With LAK, we obtain for tetragonal Li3Ag5 in P4/mmm (under 12 GPa) a mean density of states in a window of roughly ±0.2 eV centred on E_F of 0.294 states/eV per atom.
Calculations on tetragonal SnZr8 in I4/mmm with LDA yield a mean density of states in a window of roughly ±0.2 eV centred on E_F of 1.036 states/eV per atom.
With r2SCAN, we obtain for the (1 0 0) surface plane of orthorhombic Sn3Pd2Mg8 in Cmmm (4.3 Å thick layer) a mean density of states in a window of roughly ±0.2 eV centred on E_F of 0.304 states/eV per atom.
With PBEsol, we obtain for trigonal GaInHf6N in P3m1 a mean density of states in a window of roughly ±0.2 eV centred on E_F of 0.956 states/eV per atom.
With revTPSS, we obtain for tetragonal PdFeSb in P4/nmm a mean density of states in a window of roughly ±0.2 eV centred on E_F of 0.706 states/eV per atom, a spin polarization near E_F of -35.92 % and a maximum atom-resolved spin moment of 2.686 Bohr magnetons.
With PBEsol, we obtain for orthorhombic Cu2GeSe3 (+1% biaxial strain parallel to (001), zero out-of-plane strain) a mean density of states in a window of roughly ±0.2 eV centred on E_F of 0.163 states/eV per atom, a strain-induced change in total energy of 2.011 meV atom⁻¹ and an average of the two in-plane principal stresses (tension taken as positive) of 1.475 GPa.
Calculations on BaMgCo5P2 in P4/mmm with PBEsol (remark: doubtful) yield a mean density of states in a window of roughly ±0.2 eV centred on E_F of 1.120 states/eV per atom.
With LDA, we obtain for MgYSn2 in I4/mmm a mean density of states in a window of roughly ±0.2 eV centred on E_F of 0.445 states/eV per atom and a mean Fermi velocity ⟨v_F⟩ of 6.452 10⁵ m/s.
Calculations on tetragonal Ga2ZrGe in I4/mmm with LDA yield a mean density of states in a window of roughly ±0.2 eV centred on E_F of 0.505 states/eV per atom and a mean Fermi velocity ⟨v_F⟩ of 5.148 10⁵ m/s.
With AM05, we obtain for cubic FeV3 in Pm-3n (-2.25% biaxial strain parallel to (001), zero out-of-plane strain) a mean density of states in a window of roughly ±0.2 eV centred on E_F of 0.763 states/eV per atom, a strain-induced change in total energy of 23.75 meV atom⁻¹ and an average of the two in-plane principal stresses (tension taken as positive) of -14.50 GPa.
Calculations on hexagonal Zr4C2SbTe in P-6m2 with rVV10 yield a mean density of states in a window of roughly ±0.2 eV centred on E_F of 0.410 states/eV per atom.
Calculations on tetragonal Zr5S4 in I4/m (under 10 GPa) with PBEsol yield a mean density of states in a window of roughly ±0.2 eV centred on E_F of 0.605 states/eV per atom.
Calculations on the (1 0 0) surface plane of orthorhombic Sc2SbSe in Pnma (6.8 Å thick layer) with r2SCAN yield a mean density of states in a window of roughly ±0.2 eV centred on E_F of 0.728 states/eV per atom.
Calculations on tetragonal BiUTe in P4/nmm (+1% (001) biaxial strain) with HSE06 yield a mean density of states in a window of roughly ±0.2 eV centred on E_F of 0.273 states/eV per atom, a spin polarization near E_F of 43.67 % and a maximum atom-resolved spin moment of 2.703 Bohr magnetons.
With r2SCAN-L, we obtain for orthorhombic Ir5V3 in Amm2 a mean density of states in a window of roughly ±0.2 eV centred on E_F of 0.799 states/eV per atom.
Calculations on tetragonal Ga2CuPd4Y in P4/mmm with r2SCAN yield a mean density of states in a window of roughly ±0.2 eV centred on E_F of 0.497 states/eV per atom.
With mBEEF, we obtain for tetragonal Zn5PdNi in P4/mmm a mean density of states in a window of roughly ±0.2 eV centred on E_F of 0.362 states/eV per atom.
With rVV10, we obtain for monoclinic VSTe in P2/m a mean density of states in a window of roughly ±0.2 eV centred on E_F of 0.584 states/eV per atom, a spin polarization near E_F of 0.16 %, a Hill shear modulus of 21.40 GPa, a Hill-averaged Young's modulus of 54.27 GPa, a maximum atom-resolved spin moment of 1.063 Bohr magnetons and a Poisson's ratio from the Hill-averaged bulk and shear moduli of 0.268.
Calculations on rhombohedral AlInNSb in R3m with PBEsol yield a mean density of states in a window of roughly ±0.2 eV centred on E_F of 0.398 states/eV per atom.
Calculations on a (100) film of CaPdBi (about 11 Å thick (on the ordered crystal's own axes), with Sb for the outermost Bi) with r2SCAN yield a mean density of states in a window of roughly ±0.2 eV centred on E_F of 0.419 states/eV per atom.
Calculations on trigonal BiLa3Se2 in P-3m1 (under 1 GPa) with LAK yield a mean density of states in a window of roughly ±0.2 eV centred on E_F of 0.460 states/eV per atom.
Calculations on Si5C3 in Amm2 with HSE06 yield a mean density of states in a window of roughly ±0.2 eV centred on E_F of 0.211 states/eV per atom.
Calculations on tetragonal SnNbHf in I4/mmm with r2SCAN yield a mean density of states in a window of roughly ±0.2 eV centred on E_F of 0.446 states/eV per atom.
Calculations on tetragonal Ni2NdGe2 in I4/mmm with PBEsol+SOC yield a mean density of states in a window of roughly ±0.2 eV centred on E_F of 1.968 states/eV per atom, a maximum atom-resolved spin moment of 2.969 Bohr magnetons and a max. abs. orbital moment on a single atom of 2.785 Bohr magnetons.